| crystal | space group | theory | remark | result |
|---|---|---|---|---|
| Rb2ZrClBr5 | I4mm | mBEEF | - | volume of the conventional unit cell (Z = 2) 634.4 Å³; volume per atom 35.24 Å³ |
| NiAgCu2Al6 | P3m1 | HSE03+SOC | - | volume of the conventional unit cell (10 atoms) 151.7 Å³; volume per atom 15.17 Å³ |
| Y12Ni5Pd2 | Imm2 | r²SCAN | - | volume of the conventional unit cell 906.3 Å³; number of formula units Z 2 |
| In3AlN4 | Pm | PET-OMAD-S (machine-learned potential) | - | volume of the conventional unit cell 112.9 Å³; number of atoms in the cell 8 |
| Ti5NbCo6 | Immm | HSE06 | - | volume of the conventional unit cell 307.0 Å³; number of formula units Z 2; volume per atom 12.79 Å³ |
| ScTi2Pt9 | P4/mmm | r²SCAN | - | volume of the conventional unit cell (12 atoms) 183.4 Å³ |
| Ce3ON3 | I-43m | r²SCAN | - | volume of the conventional unit cell 1049 Å³; number of atoms in the cell 56 |
| ZnIn2PbO6 | P-6m2 | SevenNet-l3i5 (machine-learned potential) | - | volume of the conventional unit cell (Z = 1) 136.3 Å³; volume per atom 13.63 Å³ |
| Al3As2N | Cmc21 | PBEsol | - | volume of the conventional unit cell 422.3 Å³; number of formula units Z 4 |
| RhPd4Ni4 | I4/mmm | PET-OMat-S (machine-learned potential) | - | volume of the conventional unit cell 240.2 Å³; number of atoms in the cell 18 |
| LiBe4In4Al5Si6N20 | Pc | r²SCAN | - | volume of the conventional unit cell (80 atoms) 820.0 Å³ |
| CuGaSTe | Cc | PBEsol | - | volume of the conventional unit cell (16 atoms) 354.3 Å³; volume per atom 22.14 Å³ |
| Ti4N5 | P-1 | r²SCAN | - | volume of the conventional unit cell 276.2 Å³; number of formula units Z 3 |
| K3Mn2Br8 | R-3m | r2SCAN+U+rVV10 | - | volume of the conventional unit cell (hexagonal axes, Z = 3) 1301 Å³ |
| WCu2 | P6/mmm | MACE-MPA-0 (machine-learned potential) | - | volume of the conventional unit cell (3 atoms) 39.22 Å³ |
| ZrTi2PdO | I4/mcm | PBEsol | - | volume of the conventional unit cell 286.4 Å³; number of formula units Z 4 |
| NbVCl6 | I4/mmm | PBEsol | not the ground state | volume of the conventional unit cell 432.7 Å³; number of atoms in the cell 16 |
| BaSrZn | I4mm | r²SCAN | - | volume of the conventional unit cell 244.3 Å³; number of formula units Z 2; volume per atom 40.72 Å³ |
| SnTaS2Te2 | P3m1 | rev-vdW-DF2 | - | volume of the conventional unit cell (Z = 1) 148.8 Å³ |
| Ti4Mo2Si5 | Ibam | r²SCAN | - | volume of the conventional unit cell (Z = 4) 638.0 Å³ |
| CuAl2-type FeGe2 | - | PBE0 | - | volume of the conventional unit cell 177.1 Å³; number of formula units Z 4 |
| Rb2CO3 | P21/c | r2SCAN+D4 | - | volume of the conventional unit cell 423.6 Å³; number of formula units Z 4 |
| CsRbLi2Hg2Se4 | Cmm2 | PET-MAD-S 1.6 (machine-learned potential) | - | volume of the conventional unit cell 599.2 Å³; number of formula units Z 2 |
| AcAlCl6 | P-4 | r2SCAN+rVV10 | - | volume of the conventional unit cell 268.6 Å³; number of formula units Z 1 |
| La5YIn3 | P63/mcm | r²SCAN | - | volume of the conventional unit cell (18 atoms) 581.0 Å³ |
| MgCd4Se2Te3 | Cm | MACE-MPA-0+D3(BJ) (machine-learned potential) | - | volume of the conventional unit cell 639.8 Å³; number of formula units Z 2; volume per atom 31.99 Å³ |
| HfZrAg2 | P4mm | PET-OMAD-S (machine-learned potential) | - | volume of the conventional unit cell 76.34 Å³; number of atoms in the cell 4 |
| MgB2C2 | Pnnm | HSE06 | - | volume of the conventional unit cell 91.81 Å³; number of formula units Z 2 |
| Mg2HfTiO6 | R3 | HSE06 | - | volume of the conventional unit cell (hexagonal axes) 324.4 Å³; number of atoms in the cell 30 |
| Cu | R-3m | LDA | - | volume of the conventional unit cell (hexagonal axes) 97.36 Å³; number of atoms in the cell 9; volume per atom 10.82 Å³ |
| TlIn7P8S32 | P2 | HSE06+D3 | - | volume of the conventional unit cell (Z = 1) 1110 Å³ |
| NiSiAs | F-43m | r²SCAN | - | volume of the conventional unit cell 179.8 Å³; number of atoms in the cell 12; volume per atom 14.98 Å³ |